Q: What does r2SCAN meta-GGA give for Zn$_{2}$AgSrF$_{8}$ (I$\bar{4}$)?
A: The shortest Zn–F distance is 1.91 Å, the shortest Ag–F distance is 2.24 Å and the shortest Sr–F distance is 2.40 Å.

Q: What does HSE06+SOC give for electrons in GaNbO4 (P2/c)?
A: The maximum power factor divided by relaxation time at 300 K is 16 ×10¹⁰ W/(m K² s), the maximum power factor divided by relaxation time at 600 K is 42 ×10¹⁰ W/(m K² s) and the maximum power factor divided by relaxation time at 900 K is 58 ×10¹⁰ W/(m K² s).

Task: estimate the r2SCAN+U result for MoO(SO4) (P-1).
Answer: Bader partial charge averaged over Mo sites 2.43 e, Bader partial charge averaged over S sites 4.13 e and Bader partial charge averaged over O sites -1.31 e

Q: What does HSE06 hybrid DFT give for a sodium-on-barium substitution in PtBaCl$_{6}$ (C2/c) (remark: further charges may be stable)?
A: The acceptor ionization energy (0/1−) is 0.66 eV and the E$_{CBM}$ - E(0/1−) is 2.44 eV.